compound, space group, method, resistivity times mean free path along worst axis [×10⁻¹⁶ Ω m²]
Cr₅MnRh₆, Cmmm, r2SCAN, 10.2